First-principles data

Formula & Space group & Theory & Remark & Result \\
\hline
Bi2 O1 Sr4 & P2_1/m, #11 & HSE06 with spin–orbit coupling & - & undoped conductivity over relaxation time (best conducting, 300 K) 0.042 ×10¹⁸ per Ω m s; undoped conductivity over relaxation time (best conducting, 600 K) 0.44 ×10¹⁸ per Ω m s; undoped conductivity over relaxation time (best conducting, 900 K) 1.3 ×10¹⁸ per Ω m s; undoped conductivity over relaxation time (second, 300 K) 0.038 ×10¹⁸ per Ω m s; undoped conductivity over relaxation time (second, 600 K) 0.40 ×10¹⁸ per Ω m s; undoped conductivity over relaxation time (second, 900 K) 1.1 ×10¹⁸ per Ω m s \\
Pt4 S3 Se1 & P-4m2, #115 & r2SCAN with spin–orbit coupling & The undoped crystal's own electrons and holes change the coefficient by 10 μV/K or more up to 10¹⁸ per cm³ at 600 K and up to 10¹⁹ at 900 K, and the second set's often at heavier doping and lower temperature too. Those values hang on the gap, and on giving electrons and holes the same relaxation time. r2SCAN usually makes a gap too narrow. HSE06 gives these bands a gap of 1.44 eV & undoped conductivity over relaxation time (300 K) 6.4e-05 ×10¹⁸ per Ω m s; undoped conductivity over relaxation time (600 K) 0.033 ×10¹⁸ per Ω m s; undoped conductivity over relaxation time (900 K) 0.39 ×10¹⁸ per Ω m s \\
Ba1 Pt1 Si1 & P2_13, #198 & HSE06 with spin–orbit coupling & - & undoped conductivity over relaxation time (300 K) 120 ×10¹⁸ per Ω m s; undoped conductivity over relaxation time (600 K) 120 ×10¹⁸ per Ω m s; undoped conductivity over relaxation time (900 K) 120 ×10¹⁸ per Ω m s \\
diindium triselenide & P-3m1, #164 & r2SCAN with spin–orbit coupling & The undoped crystal's own electrons and holes change the coefficient by 10 μV/K or more up to 10¹⁸ per cm³ at 300 K, up to 10²⁰ at 600 K and up to 10²⁰ at 900 K, and the second set's often at heavier doping and lower temperature too. Those values, of which some even have their sign reversed, hang on the gap, and on giving electrons and holes the same relaxation time. r2SCAN usually makes a gap too narrow. HSE06 gives these bands a gap of 0.60 eV & undoped conductivity over relaxation time (300 K) 0.027 ×10¹⁸ per Ω m s; undoped conductivity over relaxation time (600 K) 1.2 ×10¹⁸ per Ω m s; undoped conductivity over relaxation time (900 K) 4.9 ×10¹⁸ per Ω m s \\
Ag2 Ge1 Hg1 S2 Te2 & C2, #5 & r2SCAN with spin–orbit coupling & The undoped crystal's own electrons and holes change the coefficient by 10 μV/K or more up to 10¹⁹ per cm³ at 600 K and up to 10²⁰ at 900 K, and the second set's often at heavier doping and lower temperature too. Those values, of which some even have their sign reversed, hang on the gap, and on giving electrons and holes the same relaxation time. r2SCAN usually makes a gap too narrow. HSE06 gives these bands a gap of 0.75 eV & undoped conductivity over relaxation time (best conducting, 300 K) 0.0024 ×10¹⁸ per Ω m s; undoped conductivity over relaxation time (best conducting, 600 K) 0.17 ×10¹⁸ per Ω m s; undoped conductivity over relaxation time (best conducting, 900 K) 0.91 ×10¹⁸ per Ω m s; undoped conductivity over relaxation time (second, 300 K) 0.0021 ×10¹⁸ per Ω m s; undoped conductivity over relaxation time (second, 600 K) 0.15 ×10¹⁸ per Ω m s; undoped conductivity over relaxation time (second, 900 K) 0.80 ×10¹⁸ per Ω m s \\
Mg1 P2 Zn2 & P-3m1, #164 & HSE06 with spin–orbit coupling & - & undoped conductivity over relaxation time (600 K) 8.1e-05 ×10¹⁸ per Ω m s; undoped conductivity over relaxation time (900 K) 0.0082 ×10¹⁸ per Ω m s \\
Ca2 In2 O5 & Ima2, #46 & r2SCAN with spin–orbit coupling & - & undoped conductivity over relaxation time (900 K) 0.00051 ×10¹⁸ per Ω m s \\
Cu2 Hg1 S4 Si1 & I-42m, #121 & HSE06 with spin–orbit coupling & - & undoped conductivity over relaxation time (a, 900 K) 0.00057 ×10¹⁸ per Ω m s; undoped conductivity over relaxation time (c, 900 K) 0.00036 ×10¹⁸ per Ω m s \\
As3 Cd4 Rb1 & R-3m, #166 & r2SCAN with spin–orbit coupling & The undoped crystal's own electrons and holes change the coefficient by 10 μV/K or more up to 10¹⁹ per cm³ at 300 K, up to 10²⁰ at 600 K and up to 10²⁰ at 900 K, and the second set's often at heavier doping and lower temperature too. Those values, of which some even have their sign reversed, hang on the gap, and on giving electrons and holes the same relaxation time. r2SCAN usually makes a gap too narrow & undoped conductivity over relaxation time (300 K) 1.4 ×10¹⁸ per Ω m s; undoped conductivity over relaxation time (600 K) 4.0 ×10¹⁸ per Ω m s; undoped conductivity over relaxation time (900 K) 6.7 ×10¹⁸ per Ω m s \\
Ag2 Mg1 Se4 Sn1 & I-4, #82 & HSE06 with spin–orbit coupling & - & undoped conductivity over relaxation time (a, 900 K) 0.0018 ×10¹⁸ per Ω m s; undoped conductivity over relaxation time (c, 900 K) 0.0019 ×10¹⁸ per Ω m s \\
P4 Sr3 Zn2 & C2/m, #12 & r2SCAN with spin–orbit coupling & The undoped crystal's own electrons and holes change the coefficient by 10 μV/K or more up to 10²⁰ per cm³ at 300 K, up to 10²⁰ at 600 K and up to 10²⁰ at 900 K, and the second set's often at heavier doping and lower temperature too. Those values, of which some even have their sign reversed, hang on the overlap, and on giving electrons and holes the same relaxation time. r2SCAN can close a real gap. HSE06 gives these bands a gap of 0.26 eV & undoped conductivity over relaxation time (best conducting, 300 K) 9.8 ×10¹⁸ per Ω m s; undoped conductivity over relaxation time (best conducting, 600 K) 15 ×10¹⁸ per Ω m s; undoped conductivity over relaxation time (best conducting, 900 K) 20 ×10¹⁸ per Ω m s; undoped conductivity over relaxation time (second, 300 K) 9.3 ×10¹⁸ per Ω m s; undoped conductivity over relaxation time (second, 600 K) 14 ×10¹⁸ per Ω m s; undoped conductivity over relaxation time (second, 900 K) 19 ×10¹⁸ per Ω m s \\
AgCu3In4Te8 & P1 & r2SCAN with spin–orbit coupling & The undoped crystal's own electrons and holes change the coefficient by 10 μV/K or more up to 10¹⁸ per cm³ at 600 K and up to 10¹⁹ at 900 K, and the second set's often at heavier doping and lower temperature too. Those values, of which some even have their sign reversed, hang on the gap, and on giving electrons and holes the same relaxation time. r2SCAN usually makes a gap too narrow. HSE06 gives these bands a gap of 0.75 eV & undoped conductivity over relaxation time (300 K) 0.0030 ×10¹⁸ per Ω m s; undoped conductivity over relaxation time (600 K) 0.14 ×10¹⁸ per Ω m s; undoped conductivity over relaxation time (900 K) 0.58 ×10¹⁸ per Ω m s \\